I41/amd TiO2 (101) on a Pnma Ca2Ge (011) substrate by r²SCAN+rVV10 => work of separation 1.90 J/m2, shortest film–substrate distance 2.18 angstrom
P63/mmc Hf (10-11) on an Ima2 Ba2In2O5 (100) substrate by r²SCAN+rVV10 (remark: this method failed a lab check: work of separation) => work of separation 4.04 J/m2
Fm-3m Ag (100) on a P4/nmm ZrSiSe (001) substrate by r²SCAN+rVV10 => work of separation 0.92 J/m2, shortest film–substrate distance 2.64 angstrom, Φ(Ag) − Φ(ZrSiSe) -0.61 eV
Al (111)/LaScO3 (100) (orthorhombic perovskite structure) by r²SCAN+rVV10 (remark: this method failed its lab check) => work of separation 1.19 J/m2, work of adhesion (capped at twice the metal surface energy) 1.19 J/m2, wetting angle 81 deg
P63/mcm Hf5Ge3(10-10) on I-42d AgInS2(110) by r²SCAN+rVV10 (remark: this method failed a lab check: work of separation) => work of separation 2.73 J/m2
double-layer SrB2Se6 by r²SCAN+rVV10 (remark: this method failed a lab check: work of separation) => work of separation 0.435 J/m2
P63/mmc InGaO3(0001) on P4/nbm BaAl2Te4(100) by r²SCAN+rVV10 => work of separation 0.85 J/m2, shortest film–substrate distance 1.75 angstrom, interface dipole -0.64 eV
R-3c CaCO3 (10-14) on a R-3c NaNO3 (10-14) substrate by r²SCAN+rVV10 => work of separation 0.824 J/m2, shortest film–substrate distance 2.29 angstrom, interface dipole 0.206 eV
R3m BaTiO3 (11-20) on a F-43m BAs (110) substrate by r²SCAN+rVV10 => work of separation 1.51 J/m2, shortest film–substrate distance 1.42 angstrom, interface dipole -1.84 eV
Fm-3m CaF2 (111) on an I4/mmm K2MgH4 (001) substrate by r²SCAN+rVV10 => work of separation 0.228 J/m2, shortest film–substrate distance 2.71 angstrom, interface dipole 0.311 eV
Fm-3m Pt (111) on a Fm-3m ScB12 (110) substrate by r²SCAN+rVV10 => work of separation 4.75 J/m2, shortest film–substrate distance 2.07 angstrom, Φ(Pt) − Φ(ScB12) 1.84 eV
R3m GeTe (11-20) on a C2/m HgCdO2 (010) substrate by r²SCAN+rVV10 => work of separation 1.39 J/m2, shortest film–substrate distance 1.78 angstrom, interface dipole 0.654 eV
P42/mnm MgF2 (100) on a P-3m1 HfS2 (0001) substrate by r²SCAN+rVV10 => work of separation 0.207 J/m2, shortest film–substrate distance 3.01 angstrom, interface dipole 0.301 eV
Fm-3m Xe (111) on an I41/amd ThSiO4 (100) substrate by r²SCAN+rVV10 => work of separation 0.248 J/m2, shortest film–substrate distance 3.43 angstrom, interface dipole -0.233 eV
Pm-3m TbMg (100) on a C2/m In2Ge2O7 (110) substrate by r²SCAN+rVV10 (remark: this method failed a lab check: work of separation) => work of separation 4.10 J/m2
Pnma MoO3 (100) on a Fm-3m RbBr (100) substrate by r²SCAN+rVV10 => work of separation 0.160 J/m2, shortest film–substrate distance 2.96 angstrom, interface dipole 0.855 eV